Calculated properties

| formula | space group | functional | result |
|---|---|---|---|
| Na2BaSrSb2 | P-4m2, No. 115 | GGA-PBEsol | unit-cell volume 228.1 Å³; number of formula units Z 1 |
| Pb2SrIrO6 | Fm-3m, No. 225 | revPBE | unit-cell volume 637.3 Å³; number of atoms in the cell 40 |
| Sc3PtAu2In3 | P-62m | r2SCAN meta-GGA | unit-cell volume 180.5 Å³; number of atoms in the cell 9; volume per atom 20.05 Å³ |
| In3AlAs2Sb2 | P-4m2, No. 115 | r2SCAN meta-GGA | unit-cell volume (8 atoms) 240.3 Å³ |
| HfZrS4 | P-3m1, No. 164 | PBE+D3(BJ) | unit-cell volume 259.8 Å³; number of atoms in the cell 12 |
| FeCo2Ge | P4/mmm, No. 123 | MACE-MPA-0 (machine-learned potential) | unit-cell volume 46.96 Å³; number of atoms in the cell 4 |
| NaNbSeS | P-6m2, No. 187 | HSE06 hybrid DFT | unit-cell volume 150.7 Å³; number of formula units Z 2 |
| PbHfO3 (lead hafnium oxide) | Amm2, No. 38 | r2SCAN meta-GGA | unit-cell volume (Z = 2) 141.8 Å³ |